Calculated properties

crystal, space group, functional, result
rock-salt LaP, -, LDA, unit-cell volume (8 atoms) 209.4 Å³; volume per atom 26.18 Å³
Ge₃P₄, #176, PET-OMat-S (machine-learned potential), unit-cell volume (Z = 2) 337.7 Å³
InAl₂Ga₂PAs₄, #8, PET-OMAD-S (machine-learned potential), unit-cell volume 465.1 Å³; number of formula units Z 2
Zr₆MoW₃, #38, SG4, unit-cell volume (20 atoms) 383.0 Å³; volume per atom 19.15 Å³
SnGe2O6, C2, PBEsol, unit-cell volume (18 atoms) 264.0 Å³
CeIr₃Sn₂, #183, r2SCAN, unit-cell volume (Z = 1) 121.8 Å³; volume per atom 20.30 Å³
CdSn₂ZnTe₄, #2, PBEsol, unit-cell volume 221.6 Å³; number of formula units Z 1; volume per atom 27.70 Å³
AcCoTcO₆, #149, r2SCAN+U, unit-cell volume 118.4 Å³; number of formula units Z 1